DFT results

| crystal | theory | work of interfacial separation per unit area [J m⁻²] | metal–substrate work of adhesion W$_a$ (not exceeding 2σ_metal) [J m⁻²] | contact angle (CA) [degrees] | film–substrate separation [Å] |
|---|---|---|---|---|---|
| interface between Zn(0001) and Mo$_2$C(111) (ζ-Fe2N structure) | r2SCAN+rVV10 | 2.53 | 1.15 | 0 | 1.49 |